[r2SCAN+U and HSE06] TaGaMnO6 (No. 102): centre of the most intense infrared absorption band = 560 cm⁻¹, I_IR of the strongest band = 3190 km/mol, total integrated IR intensity = 12448 km/mol, ω_LO,max = 830 cm⁻¹
[r2SCAN meta-GGA] Zn3Rh4V (No. 166): elastic shear modulus = 82.8 GPa, E = 220 GPa, Poisson ratio = 0.33, crystal density = 10.3 g/cm3, bulk modulus of elasticity = 212 GPa, A_U = 0.53